According to DFT (r2SCAN), Ba2SrAl2As4 (C2/m) has an average distance from the Sr site to its 10 nearest neighbors of 3.322 Å.